Q: What does r2SCAN meta-GGA give for Ag2Na2Se4U (C2/m, no. 12)?
A: The net magnetization is 0.22 μ_B/atom.

Task: estimate the r2SCAN+rVV10 result for Ni2Sb2Te5 (C2/m, no. 12).
Answer: net magnetization 0.00 μ_B/atom

Q: What does r2SCAN-L give for CoCu3Pt2 (Pmmm, no. 47) (under biaxial strain of +1.5% in the (001) plane)?
A: The net magnetization is 0.40 μ_B/atom.

Task: estimate the r2SCAN meta-GGA result for Al2Co6Y3 (Im-3m, no. 229).
Answer: net magnetization 0.60 μ_B/atom

Q: What does rVV10 give for Mn2S8TiV (P-1, no. 2) (P-1 ordering, 33% unlike pairs) (remark: doubtful)?
A: The net magnetization is 0.39 μ_B/atom.

Task: estimate the r2SCAN meta-GGA result for Ag5Ra2S6Yb (C2/m, no. 12).
Answer: net magnetization 0.06 μ_B/atom

Q: What does r2SCAN+U give for NpO6TlV (C2, no. 5)?
A: The net magnetization is 0.11 μ_B/atom.

Q: What does r2SCAN+rVV10 give for Li2ZnBr4 (Pnma)?
A: The net magnetization is 0.00 μ_B/atom.

Q: What does r2SCAN meta-GGA give for CLa8Ni2 (C2/m, no. 12)?
A: The net magnetization is 0.09 μ_B/atom.

Task: estimate the r2SCAN+SOC result for Pt4CoAl5 (P4/mmm).
Answer: net magnetization 0.09 μ_B/atom

Task: estimate the DFT (PBEsol) result for FeNi4Rh (Amm2, no. 38) (under biaxial strain of -1% in the (001) plane).
Answer: net magnetization 1.03 μ_B/atom

Q: What does DFT-LDA give for AlFe7 (I4/mmm, no. 139) (under biaxial strain of +3.6% in the (001) plane, other dimensions fixed)?
A: The net magnetization is 1.71 μ_B/atom.